First-principles data

double perovskite Ca2LuTaO6 / HSE06 / calculated band gap: 5.68 eV
monoclinic Fe2F5·2H2O (C2/c) / r2SCAN+U / rms displacement at 298 K (H, a): 0.220 Å / rms displacement at 298 K (H, b): 0.179 Å / rms displacement at 298 K (H, c): 0.169 Å / rms displacement at 298 K (F, a): 0.123 Å / rms displacement at 298 K (F, b): 0.135 Å / rms displacement at 298 K (F, c): 0.113 Å
monoclinic SnGeBi2Se5 (Cm), (010)-oriented surface, film 5.8 angstroms in thickness / rSCAN / surface ionization energy: 4.99 eV
calcium ferrite-type MgAl2O4 (Pnma), (001) surface, ending in O over O and Mg / r2SCAN / surface energy: 1.22 J/m2 [experiment: MgAl2O4 (spinel, Fd-3m): mean surface energy = 1.8 J/m² (surface enthalpy, average over faces, derived indirectly, oxide melt solution calorimetry)]
trigonal BaSr2Cu2Cd2P4 (P-3) / HSE06 / calculated least direct gap: 1.27 eV / density: 5.16 g/cm³
orthorhombic Y4TiSi2O9F6 (Cmcm), 300 K / r2SCAN / median free path (heat carriers): 35 nm / median speed (heat carriers): 3.4 km/s / median lifetime (heat carriers): 9.2 ps
Be4B (P4/nmm) / optB86b-vdW / isotropic shear modulus: 149 GPa / isotropic Young's modulus: 329 GPa / isotropic Poisson's ratio: 0.103 / elastic constant C11: 370 GPa / elastic constant C12: -13.3 GPa / elastic constant C13: 56.9 GPa [experiment: shear modulus = 135 GPa (ceramic, contains BeO and BeB2 impurities, some porosity), Poisson's ratio = 0.094 (ceramic, 1.5% voids)]
trigonal Ba3FeNb2O9 (P-3m1) / HSE06 / calculated least direct gap: 1.47 eV
hexagonal CeMgPt (P-62m) / r2SCAN / unscreened plasma energy of free electrons: 2.85 eV / least unscreened plasma energy over polarisations: 2.55 eV / plasmonic quality −ε1/ε2 at 633 nm: 0.34 / sunlight absorbed by an opaque piece: 41 % / daylight through a 10 nm film: 31 % / mean interband ε2 from 800 to 2500 nm: 38
orthorhombic Ba4InO (Cmcm) / r2SCAN+rVV10 / volume: 36.5 Å³/atom
A-site-ordered perovskite TmCu3Fe4O12 (Im-3) / r2SCAN+U / electrons per atom (filled shells, O 2p): 5.1 / band centre from the valence band top (filled shells, O 2p): -3.09 eV
triclinic TaNbW2BC (P1) / HSE06 / density of states within about 0.4 eV of the Fermi level: 0.298 states/eV per atom / energy of mixing from TaNbW2C2 and TaNbW2B2 in the Pm structure: -18.67 meV/atom
monoclinic Ag2NiRhF8 (P2/m) / r2SCAN+U / density: 5.29 g/cm³
orthorhombic Sr2CoO4 (Cmce) / r2SCAN+U / mean Bader basin volume (Sr): 16.0 Å³ / mean Bader basin volume (Co): 6.9 Å³ / mean Bader basin volume (O): 13.2 Å³
orthorhombic Fe2GaB2 (Cmmm) / PBEsol+DMFT / largest lasting moment of a d shell in the paramagnet: 0.733 μB / largest instantaneous moment of a d shell: 1.818 μB / mass enhancement of the quasiparticles: 2.171
Al2TiO5 (Cm) / HSE06 / formation energy: -3.07 eV/atom [experiment: Al2TiO5 (Cmcm): formation enthalpy = -2625.5 kJ/mol, or -3.4014 eV/atom (298 K)]
La5Si3C (P63/mcm) / r2SCAN / reflectance (450 nm): 46 % / reflectance (550 nm): 46 % / reflectance (633 nm): 45 % / reflectance (650 nm): 44 %
triclinic Cu3Co3Te2O16 (P1) / HSE06 / sizes of the largest moments within atomic spheres (Cu): 1.06 μB / sizes of the largest moments within atomic spheres (O): 0.56 μB / sizes of the largest moments within atomic spheres (Co): 0.20 μB
tetragonal LaSc5Mg4 (P4/mmm) / r2SCAN / electrons outside the atoms per formula unit: 0.09
CaRuO3 (R-3) / r2SCAN / bulk modulus: 147 GPa
ZnZrF6 (R-3) / r2SCAN / nearest neighbours (Zn–F): 2.02 Å / nearest neighbours (Zr–F): 2.02 Å
tetragonal MgCuAs (P4/nmm) / r2SCAN / relative energy of the half-Heusler form: 30 meV per atom
tetragonal Ti8Ru3Pd (P4/mmm) / HSE06 / formation energy: -0.61 eV/atom
tetragonal HfMnAu4 (P4/mmm), under an applied pressure of 16 GPa / MACE-MPA-0 (machine-learned potential) / lowest optical phonon at the zone centre (negative if imaginary): 72.00 cm⁻¹
Sr2Pt3GaSi4 (P-4m2) / r2SCAN / shear modulus: 44.0 GPa / Young's modulus: 117 GPa / Poisson ratio: 0.33 / density: 8.46 g/cm³ / hydrostatic bulk modulus: 116 GPa / universal anisotropy index: 0.24
rhombohedral Ni5SO8 (R-3m), temperature: 300 / Boltzmann equation in PET-OMat, on a structure that the potential relaxed and DFT didn't / mean lattice thermal conductivity at 300 K by the Boltzmann equation in a learned potential: 2.98 W/(m K) / lattice thermal conductivity in its best direction at 300 K by the Boltzmann equation in a learned potential: 3.22 W/(m K) / lattice thermal conductivity in its worst direction at 300 K by the Boltzmann equation in a learned potential: 2.86 W/(m K) / ratio of the best direction's lattice thermal conductivity to the worst's at 300 K by the Boltzmann equation in a learned potential: 1.13 / mean lattice thermal conductivity with one isotope of each element at 300 K by the Boltzmann equation in a learned potential: 3.11 W/(m K) / mean width of the phonons, as a share of their frequency, at 300 K by the Boltzmann equation in a learned potential: 2.76 %
orthorhombic In5Sn7 (Pmm2) / r2SCAN / volume: 26.9 Å³/atom
monoclinic Mn2VO9 (P2_1) / r2SCAN+U+rVV10 / electron effective mass: 6.70 m_e
α-HfNBr, 300 K / r2SCAN+rVV10 / lattice thermal conductivity: 9.3 W/(m K) / isotopically pure lattice thermal conductivity: 9.4 W/(m K) / lattice thermal conductivity in 100 nm grains: 6.3 W/(m K) / lattice thermal diffusivity: 5.7 mm²/s / isochoric heat capacity: 1.63 MJ/(m³ K) / heat capacity weighted anharmonic linewidth percent of frequency: 1.4
monoclinic TiNb6Mn2 (C2/m) / r2SCAN / bulk modulus: 127 GPa
amorphous B39N27H23Si11 at 2.801 g/cm³ / r2SCAN+rVV10 (remark: a learned potential made the glass; the glass is under strong stress) / Cahill-Pohl minimum thermal conductivity at 300 K: 2.0 W/(m K) / Cahill-Pohl minimum thermal conductivity at high temperature: 4.1 W/(m K) / longitudinal speed of sound: 12.1 km/s / transverse speed of sound: 7.08 km/s
trigonal Rb3AgMg2Cl8 (P-3m1) / r2SCAN+rVV10 / hole mass (in the ab plane): 5.5 m_e